DFT results

Pd8CuAuIn6 (I4/mmm) by GGA-PBEsol => cell volume V 526.4 Å³, number of formula units Z 2